Calculated properties

LiNiAsO4 [Pnma]; r2SCAN+U; electron mass (along c) 0.44 m_e; electron mass (along a) 0.49 m_e; electron mass (along b) 0.53 m_e
Ga2SnTe [I-42d]; r2SCAN+rVV10; electron mass (in the ab plane) 0.036 m_e; electron mass (along c) 0.033 m_e
CaY2Ge4O12 [#67]; r2SCAN; electron mass (along a) 0.44 m_e; electron mass (along c) 0.45 m_e; electron mass (along b) 0.47 m_e
Cs2Cd3Br8 [C2/m]; r2SCAN+rVV10; electron mass (along b) 0.36 m_e; electron mass (at 5° from c) 0.42 m_e; electron mass (at 5° from the normal to the bc plane) 0.47 m_e
Al4V2O9 [P-3c1]; r2SCAN+U; electron mass (in the ab plane) 18 m_e; electron mass (along c) 2.5 m_e
Ba2Ni(BO3)2 [#166]; r2SCAN+U; electron mass (in the ab plane) 2.8 m_e; electron mass (along c) 3.7 m_e
Li3Y2PuS6 [#12]; r2SCAN; electron mass (along b) 5.3 m_e; electron mass (along [10−1]) 12 m_e
LuAlO3 [#167]; r2SCAN; electron mass (in the ab plane) 0.55 m_e; electron mass (along c) 0.33 m_e
RbAgMnCl5 [C2/c]; r2SCAN+U+rVV10; electron mass (along c) 0.43 m_e; electron mass (along b) 45 m_e
NaCuH3 [#2]; r2SCAN; electron mass (at 21° from a) 0.30 m_e; electron mass (at 17° from the normal to the ab plane) 0.81 m_e; electron mass (at 14° from b) 1.0 m_e